DFT results

Compound & Symmetry & System & Functional & Remark & Result \\
\hline
PrOs4P12 & Im-3, #204 & - & r2SCAN & - & NN P–P separation 2.31 Å; minimum Os–P interatomic distance 2.37 Å; minimum Pr–P interatomic distance 3.12 Å \\
SnWSe5 & P63mc & - & r²SCAN+rVV10 & - & magnetic moment per atom 0.00 μ_B/atom \\
Rb2USi4O12 & P-1, #2 & - & r2SCAN & - & r.m.s. amplitude of vibration of silicon parallel to the a axis at 298 K 0.087 Å; √⟨u_b²⟩ of Si at 298 K 0.114 Å; root-mean-square displacement of silicon along the c axis at 298 K 0.085 Å; r.m.s. amplitude of vibration of oxygen parallel to the a axis at 298 K 0.124 Å; √⟨u_b²⟩ of O at 298 K 0.141 Å; root-mean-square displacement of oxygen along the c axis at 298 K 0.126 Å \\
Fe3NS2 & I-4m2, #119 & - & r2SCAN & the magnetic order is undecided & magnetic moment per atom 0.00 μ_B/atom \\
CaCd2As2 & P-3m1, #164 & valence-band holes & r²SCAN + SOC & The undoped crystal's own electrons and holes change the coefficient by 10 μV/K or more up to 10¹⁸ per cm³ at 900 K, and the second set's often at heavier doping and lower temperature too. Those values hang on the gap, and on giving electrons and holes the same relaxation time. r2SCAN usually makes a gap too narrow. HSE06 gives these bands a gap of 0.87 eV & Seebeck coefficient S at T = 900 K and doping concentration 1e+18 cm⁻³ 360 μV K⁻¹; Seebeck coefficient S at T = 900 K and doping concentration 1e+19 cm⁻³ 420 μV K⁻¹; Seebeck coefficient S at T = 900 K and doping concentration 1e+20 cm⁻³ 239 μV K⁻¹; Seebeck coefficient S at T = 900 K and doping concentration 1e+21 cm⁻³ 97 μV K⁻¹ \\
FeRu6P4 & P-6m2 & - & r2SCAN & - & plasma frequency ωp 2.68 eV; rms band velocity at the Fermi level 3.20 ×10⁵ m/s; ρ·λ 22.9 ×10⁻¹⁶ Ω m²; ħω_p,min 1.84 eV; maximum Drude plasma frequency 3.84 eV; ρλ product along the best axis 11.2 ×10⁻¹⁶ Ω m² \\
Ta2Au & P4_2/mnm, #136 & - & r2SCAN & metallic, and in good metals electrons carry most of the heat & bulk/shear modulus ratio 2.31; longitudinal speed of sound 4.42 km s⁻¹; sound velocity vT (shear mode) 2.32 km s⁻¹; average sound speed v_avg 2.59 km s⁻¹; Debye temperature θD 297 K; κ_min 0.75 W m⁻¹ K⁻¹ \\
TiPt2Al & P4/mmm, #123 & (001)-plane biaxial strain: -3%, cell clamped out of plane & PBEsol & - & lowest optical-branch frequency at the BZ center (negative for an imaginary mode) 89.44 1/cm \\
H2HgF4 & C2/m & at 1.5 GPa & HSE06+D3 & - & average volume per atom 11.2 Å³/atom \\
Ba2SnS3 & P-3m1, #164 & - & PBEsol & - & mass density 4.647 g/cm³; average distance from each atom to its closest neighbor 3.054 Å; unit cell dimension a 4.364 Å; c-axis length 10.61 Å; average distance from the Ba site to its 6 nearest neighbors 3.126 Å \\
Rb2TlTaSe4 & I-42m & - & MACE-MPA-0 (machine-learned potential) & - & lowest optical-branch frequency at the BZ center (negative for an imaginary mode) 17.45 1/cm \\
La2Rh & Cmcm, #63 & - & r2SCAN & - & Re εr at 633 nm wavelength -4.7; optical dielectric constant (imaginary part, 633 nm) 15 \\
SrCaAg2Br6 & R3 & - & r²SCAN+rVV10 & - & electron effective mass in the ab plane 0.37 m₀; me*[001] 0.34 m₀ \\
ZnNiPt2O6 & Cmmm, #65 & absolute temperature 300 K & r²SCAN+U & - & a-axis lattice thermal conductivity of a single 100 nm grain 9.7 W m⁻¹ K⁻¹; single-grain lattice thermal conductivity κl (b axis, 100 nm grain) 8.1 W m⁻¹ K⁻¹; lattice contribution to the thermal conductivity along c within one grain of size 100 nm 18 W m⁻¹ K⁻¹ \\
VGe2 & Fddd, #70 & - & r2SCAN & - & ΘCW 204 K \\
NbZrB2 & Amm2, #38 & - & r2SCAN & - & average volume per atom 12.5 Å³/atom \\